Computed values

compound; symmetry; functional; result
4H-zinc sulfide; -; PET-OMat-S (machine-learned potential); "unit-cell volume (Z = 4) 161.7 Å³; volume per atom 20.22 Å³"
La6As3PSe2; C2; DFT (r2SCAN); "unit-cell volume 696.0 Å³; number of atoms in the cell 24"